Simulation summary

formula & symmetry & method & remark & energy of mixing from LaN and YN in the Fm-3m structure [meV/atom] \\
\hline
La$_{3}$YN$_{4}$ & Pm$\bar{3}$m & AM05 & doubtful: the cell and its end members may not have kept one structure & 58.95 \\